- AuNi4Ho (F-43m, cubic): HSE06 density of states N(E) averaged over approximately EF ± 0.4 eV 0.406 states/eV per atom, spin polarisation of the electronic states near the Fermi level -55.89 %, maximum site-projected spin moment 3.870 Bohr magnetons
- cubic Y2O3 (Ia-3), Ca on Y's site next to N on O's site: HSE06 (remark: the host may rearrange around Ca_Y–N_O(+5); Ca_Y–N_O(+5) may not be converged; the host may rearrange around Ca_Y(+1)) association energy (Fermi level at the host's own trapped hole's level, positive if bound) 1.27 eV